Simulation summary

rhombohedral Sn2Ir3Hf2 (space group R3m, no. 160)
functional: r2SCAN
μ_0M_s: 0.086 T
spin polarization ratio at the Fermi level: 76 %

rhombohedral Np3GaNa3S8 (space group R-3m, no. 166)
functional: r2SCAN
μ_0M_s: 0.35 T
spin polarization ratio at the Fermi level: 100 %

tetragonal Pt2Ni3 (space group I4/mmm, no. 139)
functional: r2SCAN
μ_0M_s: 0.54 T
spin polarization ratio at the Fermi level: -67 %

tetragonal Al5Mn2Zr (space group I4/mmm, no. 139)
functional: r2SCAN
μ_0M_s: 0.53 T
spin polarization ratio at the Fermi level: -35 %

TlMgVBr6 (space group C2)
functional: r2SCAN+U+rVV10
μ_0M_s: 0.083 T

monoclinic CrCu4Li3O8 (space group C2/m, no. 12)
functional: r2SCAN+U
μ_0M_s: 0.24 T
spin polarization ratio at the Fermi level: 100 %

monoclinic MnNiBa2ClF7 (space group P2_1/m, no. 11)
functional: r2SCAN+U
μ_0M_s: 0.18 T

V2FeCoIr2Al2 (space group P-4m2)
functional: r2SCAN
μ_0M_s: 0.046 T
spin polarization ratio at the Fermi level: 7 %

orthorhombic InAu14Cr (space group Amm2, no. 38)
functional: r2SCAN
μ_0M_s: 0.18 T
spin polarization ratio at the Fermi level: -11 %

tetragonal Eu2Rb2SbAs (space group P4mm, no. 99)
functional: r2SCAN+rVV10
μ_0M_s: 0.68 T

Na3Y2USe6 (space group C2/m)
functional: r2SCAN+rVV10
μ_0M_s: 0.11 T

Ni3Rh4Ge (space group I4/mmm)
functional: r2SCAN
μ_0M_s: 0.62 T
spin polarization ratio at the Fermi level: -71 %

tetragonal MgCu2K3F9 (space group P4/mmm, no. 123)
functional: r2SCAN
μ_0M_s: 0.12 T
spin polarization ratio at the Fermi level: -100 %

tetragonal Ga3Ir4V (space group I4/mmm, no. 139)
functional: r2SCAN
μ_0M_s: 0.016 T
spin polarization ratio at the Fermi level: 40 %

Fr2VSe3 (space group Cmcm)
functional: r2SCAN+rVV10
μ_0M_s: 0.056 T

trigonal ZnBiF6 (space group P-31c, no. 163)
functional: r2SCAN
μ_0M_s: 0.025 T
spin polarization ratio at the Fermi level: 2 %

tetragonal Pt4Pd4Fe (space group I4/mmm, no. 139)
functional: r2SCAN
μ_0M_s: 0.59 T
spin polarization ratio at the Fermi level: -33 %

hexagonal Zn2Ni6Fe (space group P-62m, no. 189)
functional: r2SCAN
μ_0M_s: 0.63 T
spin polarization ratio at the Fermi level: -40 %

rhombohedral Cr3MnTl3Se8 (space group R-3m, no. 166)
functional: r2SCAN
μ_0M_s: 0.38 T
spin polarization ratio at the Fermi level: 71 %

monoclinic RhCoTe4 (space group P2_1/c, no. 14)
functional: r2SCAN
μ_0M_s: 0.16 T
spin polarization ratio at the Fermi level: 33 %

triclinic Na6AsF12 (space group P-1, no. 2)
functional: r2SCAN
μ_0M_s: 0.046 T

EuZnH4 (space group Pnma)
functional: r2SCAN
μ_0M_s: 1.23 T

Mn6ZnGe6 (space group P6/mmm)
functional: r2SCAN
μ_0M_s: 0.91 T
spin polarization ratio at the Fermi level: -6 %

Hf5Co4Cu (space group P4/mmm)
functional: r2SCAN
μ_0M_s: 0.25 T
spin polarization ratio at the Fermi level: 47 %

monoclinic Ag2Ba4N (space group P2_1/m, no. 11)
functional: r2SCAN
μ_0M_s: 0.013 T
spin polarization ratio at the Fermi level: -20 %

hexagonal GaFeMn (space group P6_3/mmc, no. 194)
functional: r2SCAN
μ_0M_s: 1.73 T
spin polarization ratio at the Fermi level: -16 %

hexagonal Ga2Cu2ZrY (space group P-6m2, no. 187)
functional: r2SCAN
μ_0M_s: 0.077 T
spin polarization ratio at the Fermi level: 5 %

Fe6ZnInN2 (space group R-3m)
functional: r2SCAN
μ_0M_s: 0.032 T
spin polarization ratio at the Fermi level: -19 %

Ca8Ag2Ga (space group Cm)
functional: r2SCAN
μ_0M_s: 0.001 T
spin polarization ratio at the Fermi level: -17 %

cubic CoMn2Mo (space group Fm-3m, no. 225)
functional: r2SCAN
μ_0M_s: 1.19 T
spin polarization ratio at the Fermi level: 29 %

B2 CoHf (space group Pm-3m, no. 221)
functional: r2SCAN
μ_0M_s: 0.35 T
spin polarization ratio at the Fermi level: 63 %

tetragonal RuLaAsF (space group P4/nmm, no. 129)
functional: r2SCAN
μ_0M_s: 0.035 T
spin polarization ratio at the Fermi level: 16 %